| Formula | Symmetry | Theory | Result |
|---|---|---|---|
| TlNpGeSe3 | P21/m | r2SCAN+rVV10 | absolute value of the spin moment μ$_{S}$ at the Np site (SOC included) 3.54 μB; net spin magnetisation including spin-orbit coupling 3.85 μB per formula unit |
| NpB2O6 | C2 | r2SCAN+rVV10 | absolute value of the spin moment μ$_{S}$ at the Np site (SOC included) 0.72 μB |
| tetragonal GdPtSi | I4$_{1}$md, no. 109 | r2SCAN | absolute value of the spin moment μ$_{S}$ at the Gd site (SOC included) 7.06 μB |
| orthorhombic PuRuB$_{4}$ | Cmmm, no. 65 | r2SCAN | absolute value of the spin moment μ$_{S}$ at the Pu site (SOC included) 4.02 μB |
| tetragonal YPu$_{4}$O$_{10}$ | I4/m, no. 87 | r2SCAN+U | absolute value of the spin moment μ$_{S}$ at the Pu site (SOC included) 3.36 μB; net spin magnetisation including spin-orbit coupling 14.41 μB per formula unit |
| K2TlPuO6 | Fm-3m | r2SCAN | absolute value of the spin moment μ$_{S}$ at the Pu site (SOC included) 1.10 μB |
| monoclinic Bi$_{2}$NiPdO$_{6}$ | P2$_{1}$/c, no. 14 | r2SCAN+U | absolute value of the spin moment μ$_{S}$ at the Ni site (SOC included) 1.65 μB |
| orthorhombic U(PO$_{4}$)(OH) | Cmce, no. 64 | r2SCAN+U | absolute value of the spin moment μ$_{S}$ at the U site (SOC included) 1.60 μB |
| Sr2Eu2Sb2O | I4/mmm | r2SCAN+rVV10 | absolute value of the spin moment μ$_{S}$ at the Eu site (SOC included) 6.61 μB; net spin magnetisation including spin-orbit coupling 13.96 μB per formula unit |
| monoclinic Na$_{2}$PbNiO$_{4}$ | P2/m, no. 10 | r2SCAN+U | absolute value of the spin moment μ$_{S}$ at the Ni site (SOC included) 1.70 μB |
| orthorhombic CsPu$_{2}$F$_{7}$ | Cmmm, no. 65 | r2SCAN+U | absolute value of the spin moment μ$_{S}$ at the Pu site (SOC included) 4.24 μB |
| cubic Ba$_{2}$AlOsO$_{6}$ | Fm$\bar{3}$m, no. 225 | r2SCAN | absolute value of the spin moment μ$_{S}$ at the Os site (SOC included) 1.26 μB |
| monoclinic SrPuCl$_{4}$ | C2/c, no. 15 | r2SCAN+U | absolute value of the spin moment μ$_{S}$ at the Pu site (SOC included) 5.25 μB; net spin magnetisation including spin-orbit coupling 5.88 μB per formula unit |
| trigonal Cr$_{2}$GeTe$_{6}$ | P$\bar{3}$1m, no. 162 | r2SCAN+rVV10 | absolute value of the spin moment μ$_{S}$ at the Cr site (SOC included) 3.08 μB; absolute value of the spin moment μ$_{S}$ at the Te site (SOC included) 0.16 μB |
| triclinic SrCuW$_{2}$O$_{8}$ | P$\bar{1}$, no. 2 | r2SCAN+U | absolute value of the spin moment μ$_{S}$ at the Cu site (SOC included) 0.70 μB |
| tetragonal CoAuSn$_{4}$ | P4/mmm, no. 123 | r2SCAN | absolute value of the spin moment μ$_{S}$ at the Co site (SOC included) 0.65 μB; net spin magnetisation including spin-orbit coupling 0.51 μB per formula unit |